Simulation summary

Task: estimate the r2SCAN + SOC result for Ti2Rh2SbAs (space group Pm).
Answer: spin-orbit splitting energy Δ0 of the valence band 0.14 eV, spin splitting of the valence band 0.00 meV and energy separation of the spin-split conduction bands 0.00 meV

Q: What does r2SCAN + SOC give for tetragonal MgHgSe₂ (space group I4̄2d, tetragonal)?
A: The spin-orbit splitting energy Δ0 of the valence band is 0.29 eV, the spin splitting of the valence band is 0.00 meV, the valence-band spin-splitting constant is 0.13 eV Å, the energy separation of the spin-split conduction bands is 0.00 meV and the spin-splitting parameter α of the conduction band is 0.07 eV Å.

Task: estimate the r2SCAN + SOC result for cubic HgS (space group I4̄3m, cubic).
Answer: spin-orbit splitting energy Δ0 of the valence band 0.093 eV, spin splitting of the valence band 3 meV and energy separation of the spin-split conduction bands 0.00 meV